First-principles data

GGA-PBEsol run on FeSi-type cobalt monosilicide finished: volume of the unit cell (Z = 4) = 84.36 Å³
r2SCAN+D3(BJ)-ATM run on palladium niobium telluride (PdNb2Te6) (C2/m, No. 12) finished: volume of the unit cell = 494.2 Å³, number of formula units Z = 2, volume per atom = 27.46 Å³
vdW-DF-cx run on Pt2SSe3 (Pm, No. 6) finished: volume of the unit cell = 122.8 Å³, number of formula units Z = 1, volume per atom = 20.47 Å³
GGA-PBEsol run on Sc2ZnCdSn2 intermetallic (Amm2, No. 38) finished: volume of the unit cell = 246.7 Å³, number of formula units Z = 2, volume per atom = 20.55 Å³
GGA-PBEsol run on BeCdSn2Sb4 (I-42m) finished: volume of the unit cell = 490.4 Å³, number of atoms in the cell = 16
r²SCAN run on SrLaMnSbO6 (Pc) finished: volume of the unit cell = 264.2 Å³, number of atoms in the cell = 20, volume per atom = 13.21 Å³
SevenNet-l3i5 (machine-learned potential) run on cadmium zinc sulfide (Cd3Zn5S8) (P3m1, No. 156) finished: volume of the unit cell = 358.2 Å³, number of formula units Z = 1
HSE run on Bi3Tl4Na4Cs4Sb (R3m, No. 160) finished: volume of the unit cell (hexagonal axes) = 1997 Å³, number of atoms in the cell = 48
PET-OMATPES (a learned potential that was trained on r2SCAN), at its own relaxed structure and not DFT's run on B2 IrLu finished: volume of the unit cell = 36.90 Å³, number of formula units Z = 1
r2SCAN+rVV10 run on Cs2SiSe2S (C2/m, No. 12) finished: volume of the unit cell (Z = 4) = 845.3 Å³
SevenNet-l3i5 (machine-learned potential) run on scandium zirconium titanium germanide (ScZr4TiGe4) (P4/m, No. 83) finished: volume of the unit cell (10 atoms) = 193.2 Å³, volume per atom = 19.32 Å³
r²SCAN run on magnesium beryllium phosphide (MgBe2P2) (P-4m2, No. 115) finished: volume of the unit cell = 80.80 Å³, number of formula units Z = 1, volume per atom = 16.16 Å³
r2SCAN+D3(BJ) run on C12H14N4O6Zn (P-1, No. 2) finished: volume of the unit cell = 344.7 Å³, number of atoms in the cell = 37
r²SCAN run on rubidium nickel selenide (Rb2Ni5Se5) (Immm, No. 71) finished: volume of the unit cell = 1066 Å³, number of formula units Z = 4, volume per atom = 22.21 Å³
HSE run on L12 Pt3Er finished: volume of the unit cell (4 atoms) = 66.92 Å³
r²SCAN run on In2Al5As6Bi (R3m, No. 160) finished: volume of the unit cell (hexagonal axes) = 1071 Å³, number of atoms in the cell = 42
HSEsol run on rubidium gold rhodium bromide (Rb2AuRhBr6) (Fm-3m, No. 225) finished: volume of the unit cell (40 atoms) = 1138 Å³
r²SCAN run on scandium magnesium silicide (ScMgSi) (P-62m, No. 189) finished: volume of the unit cell = 172.3 Å³, number of atoms in the cell = 9, volume per atom = 19.14 Å³
r²SCAN run on ZrMn4Al8 intermetallic (I4/mmm, No. 139) finished: volume of the unit cell = 361.2 Å³, number of formula units Z = 2, volume per atom = 13.89 Å³
r²SCAN run on MgZnSnO4 (I-42d) finished: volume of the unit cell (112 atoms) = 1282 Å³, volume per atom = 11.45 Å³
r²SCAN run on cesium potassium plutonium oxide (Cs2KPu3O12) (R-3m, No. 166) finished: volume of the unit cell (hexagonal axes, 54 atoms) = 999.0 Å³
r²SCAN run on orthorhombic tungsten(IV) oxide (Pnma, No. 62) finished: volume of the unit cell = 391.0 Å³, number of formula units Z = 12
r2SCAN+rVV10 run on CH3O4PZn (R-3, No. 148) finished: volume of the unit cell (hexagonal axes) = 1676 Å³, number of atoms in the cell = 180
r2SCAN+rVV10 run on vanadium nickel arsenide (VNiAs) (Pnma, No. 62) finished: volume of the unit cell = 157.0 Å³, number of formula units Z = 4